Ta3WMo8 [P1] was studied in DFT (r2SCAN), where its tantalum 5d density of states at the Fermi energy per eV per tantalum atom equals 0.33, its tungsten 5d density of states at the Fermi energy per eV per tungsten atom equals 0.30 and its molybdenum 4d density of states at the Fermi energy per eV per molybdenum atom equals 0.36.